Computed values

compound, space group, theory, result
NaAg₄Cl₅, #139, r2SCAN+D4, unit cell volume 422.3 Å³; number of formula units Z 2
CsHf₅Zr₂N₈, #166, r2SCAN, "unit-cell volume (hexagonal axes, 48 atoms) 626.9 Å³"
Cd₅S₃Te₂, #119, PBE, volume of the unit cell 596.7 Å³; number of formula units Z 2
RbSrCl₃, #148, PET-OMat-S (machine-learned potential), "cell volume (hexagonal axes, 30 atoms) 1124 Å³"